Computed values

We ran r²SCAN on In₂Au₂Sr [P4/nmm] and found that its electric field gradient V_zz at Sr is 1.12 ×10²¹ V/m², its η_Q(Sr) is 0.00, its Sr NQCC (absolute value) is 8.29 MHz and its Sr NQR frequency ν_NQR (highest line) is 1.38 MHz.
When YPt4Zn8 [I4/mmm] is calculated with r²SCAN, the partial DOS of Y 4d states at E_F per eV and Y atom is 1.20, the partial DOS of Pt 5d states at E_F per eV and Pt atom is 0.21 and the partial DOS of Zn 3d states at E_F per eV and Zn atom is 0.011.
We ran r2SCAN + SOC on p-type carriers in c-sodium tetraselenophosphate and found that its largest ratio of power factor to scattering time at room temperature is 7.4 ×10¹⁰ W/(m K² s), its largest ratio of power factor to scattering time at 600 K is 23 ×10¹⁰ W/(m K² s) and its largest ratio of power factor to scattering time at 900 K is 42 ×10¹⁰ W/(m K² s).
We ran r²SCAN on BiRhGeO6 [P-31c] and found that its electric field gradient V_zz at Bi is -13.2 ×10²¹ V/m², its η_Q(Bi) is 0.00, its Bi NQCC (absolute value) is 134 MHz, its Bi NQR frequency ν_NQR (highest line) is 22.4 MHz, its electric field gradient V_zz at Rh is -14.1 ×10²¹ V/m² and its η_Q(Rh) is 0.00.
When Ga₂Mg₃Se₆ [C2] is calculated with r²SCAN, the heat of formation is -1.10 eV/atom.
We ran r²SCAN on RbNa2SbO4 [I-42m] (+1% biaxial strain in the (001) plane) and found that its unit-cell parameter a is 6.011 angstrom, its lattice parameter c is 7.572 angstrom, its calculated density is 3.851 g/cc, its mean NN distance is 2.130 angstrom, its shortest Rb nearest-neighbour distance is 2.899 angstrom and its d_max from Rb to its first coordination shell is 3.129 angstrom.
When Fe₃CoBi₄O₁₂ [P1] is calculated with r2SCAN+U, the hole effective mass at 8° from the b axis is 1.1 mₑ, the m_h* at 9° from [1−11] is 1.6 mₑ and the m_h* at 28° from [10−1] is 12 mₑ.
We ran HSE06 on Ag₂CaSiSe₃S [P1] and found that its highest Γ-point phonon frequency of the simulation cell is 502.9 cm-1.